First-principles data

AuBaSeF (Cmme)
functional: DFT-r2SCAN
mean static permittivity: 11.0
mean polar phonon: 24 meV
mean phonon: 16 meV

Sr6YAl(BO3)6 (R-3)
functional: DFT-r2SCAN
mean static permittivity: 10.3
mean polar phonon: 57 meV
mean phonon: 60 meV